Computed values

triclinic BaGa (space group P-1, triclinic) | DFT (r2SCAN) | shear modulus: 14.2 GPa | Young's modulus: 35.8 GPa | Poisson ratio: 0.27 | density: 5.14 g/cm³ | hydrostatic bulk modulus: 25.3 GPa | universal anisotropy index: 1.4
tetragonal zirconium oxide (space group P42/nmc, tetragonal), Fe substituting for Zr, Δμ at the growth limit of lowest defect ΔHf | r2SCAN with HSE06 band edges (remark: further charges may be stable) | formation energy with Fermi level at valence band top (charge -2): 7.38 eV | formation energy with Fermi level at valence band top (charge -3): 13.37 eV | formation energy with Fermi level at valence band top (charge -4): 18.79 eV